DFT results

1. Nb5Ge3 in #140: r²SCAN mass that the first step takes up as H2 0.15 %